First-principles data

compound; symmetry; theory; remark; result
Pu₂InSi; P4/mmm, No. 123; PET-OMat-S (machine-learned potential); not the ground state; "Voigt–Reuss–Hill shear modulus 20.25 GPa; Young's modulus (Voigt–Reuss–Hill average) 54.55 GPa; elastic tensor component C11 88.29 GPa; elastic tensor component C12 24.89 GPa; elastic tensor component C13 56.04 GPa; elastic tensor component C33 111.2 GPa"
KCm(NH₂)₄; C2/c, No. 15; HSE06; -; calculated band gap Eg 3.77 eV